Calculated properties

Crystal & Symmetry & Theory & Remark & Result \\
\hline
(11-21)-oriented trigonal Fe2Ge surface & #164 & DFT-r2SCAN & perhaps lowered by a distortion & E_surf 1.17 J/m2 \\
MgZr2In & I4/mmm & DFT-r2SCAN & - & atomic volume 21.9 A^3/atom \\
orthorhombic C26H18N4Ni & #36 & rVV10 & - & electron effective mass 2.35 mₑ \\
trigonal NiNaIO6 & #149 & r2SCAN+U+rVV10 & - & bulk modulus B 76 GPa \\